Simulation summary

We ran r2SCAN+U on Ag2Mn(BO3)2 (space group R-3) and found that its elastic stiffness C15 is 2.3 GPa.

We ran r2SCAN meta-GGA on LaPtCuAl2 (space group P4/nmm) and found that its Re(ε) at 633 nm is -9.2 and its ε″(633 nm) is 12.

We ran HSE06 hybrid DFT on TiMoMn4 (space group F-43m) and found that its near-Fermi-level density of states (DOS, window half-width ≈ 0.4 eV) is 0.818 states/eV per atom.

We ran r2SCAN meta-GGA on La4PdCu2Si3HCl (space group R3m) and found that its cell volume per atom is 21.3 A^3/atom.